DFT results

Within r²SCAN and r²SCAN+rVV10, PdRb$_{2}$Se$_{2}$ (Immm) is found to have a high-frequency relative permittivity of 5.71, an ionic contribution to the dielectric constant of 2.84, a refractive index of 2.39, a refractive index anisotropy (Δn) of 1.003, a sub-bandgap reflectance of 0.168 and an electronic part of the polarisability (α$_{el}$) of 21.0 Å³ per formula unit.

In the lab, Ca10O(PO4)6 (voelckerite (apatite group)) shows a refractive index of 1.633 (at 589 nm). Ca10O(PO4)6 (P-6) was studied in HSE06, where its high-frequency relative permittivity equals 2.70, its refractive index equals 1.64, its refractive index anisotropy (Δn) equals 0.002, its sub-bandgap reflectance equals 0.059 and its electronic part of the polarisability (α$_{el}$) equals 45.9 Å³ per formula unit.

Ba$_{5}$Se$_{4}$S (Immm) was studied in r²SCAN and r²SCAN+rVV10, where its high-frequency relative permittivity equals 4.72, its ionic contribution to the dielectric constant equals 7.48, its refractive index equals 2.17, its refractive index anisotropy (Δn) equals 0.001, its sub-bandgap reflectance equals 0.137 and its electronic part of the polarisability (α$_{el}$) equals 46.8 Å³ per formula unit.

Within r²SCAN+U and HSE06, SrGeVO5 (C2/c) (remark: has imaginary modes) is found to have a high-frequency relative permittivity of 4.34, a refractive index of 2.08, a refractive index anisotropy (Δn) of 0.322, a sub-bandgap reflectance of 0.123, an electronic part of the polarisability (α$_{el}$) of 12.6 Å³ per formula unit and a highest LO frequency of the IR-active modes of 867 1/cm.

Within HSE06, AlPSe$_{3}$S (P1) is found to have a high-frequency relative permittivity of 5.56, a refractive index of 2.36, a refractive index anisotropy (Δn) of 0.068, a sub-bandgap reflectance of 0.164 and an electronic part of the polarisability (α$_{el}$) of 21.5 Å³ per formula unit.

In the lab, Na2HPO3·5H2O (Pmn21) shows a refractive index of 1.443 (at 589 nm, 298 K). Within r²SCAN and r²SCAN+rVV10, Na$_{2}$HPO$_{3}$·5H$_{2}$O (Pmn2$_{1}$) is found to have a high-frequency relative permittivity of 2.14, an ionic contribution to the dielectric constant of 2.27, a refractive index of 1.46, a refractive index anisotropy (Δn) of 0.017, a sub-bandgap reflectance of 0.035 and an electronic part of the polarisability (α$_{el}$) of 13.3 Å³ per formula unit.

Within HSE06, YInF6 (Fm-3m) is found to have a high-frequency relative permittivity of 1.89, a refractive index of 1.37, a refractive index anisotropy (Δn) of 0.000, a sub-bandgap reflectance of 0.025 and an electronic part of the polarisability (α$_{el}$) of 8.32 Å³ per formula unit.

Within HSE06, FeSrOS (P2$_{1}$/m) is found to have a high-frequency relative permittivity of 4.69, a refractive index of 2.16, a refractive index anisotropy (Δn) of 0.027, a sub-bandgap reflectance of 0.135 and an electronic part of the polarisability (α$_{el}$) of 9.43 Å³ per formula unit.

RuMg$_{2}$H$_{4}$ (Cmcm) was studied in r2SCAN, where its high-frequency relative permittivity equals 6.00, its ionic contribution to the dielectric constant equals 6.98, its refractive index equals 2.45, its refractive index anisotropy (Δn) equals 0.384, its sub-bandgap reflectance equals 0.176 and its electronic part of the polarisability (α$_{el}$) equals 10.4 Å³ per formula unit.

YLaSb$_{2}$O$_{8}$ (I-4) was studied in HSE06, where its high-frequency relative permittivity equals 3.85, its refractive index equals 1.96, its refractive index anisotropy (Δn) equals 0.029, its sub-bandgap reflectance equals 0.106 and its electronic part of the polarisability (α$_{el}$) equals 18.8 Å³ per formula unit.

Within HSE06, UCaLiF8 (I-4) is found to have a high-frequency relative permittivity of 2.31, a refractive index of 1.52, a refractive index anisotropy (Δn) of 0.032, a sub-bandgap reflectance of 0.043 and an electronic part of the polarisability (α$_{el}$) of 10.8 Å³ per formula unit.

Within r²SCAN and r²SCAN+rVV10, BiInSe3 (Cmc21) is found to have a high-frequency relative permittivity of 10.3, an ionic contribution to the dielectric constant of 14.1, a refractive index of 3.21, a refractive index anisotropy (Δn) of 0.536, a sub-bandgap reflectance of 0.275 and an electronic part of the polarisability (α$_{el}$) of 25.3 Å³ per formula unit.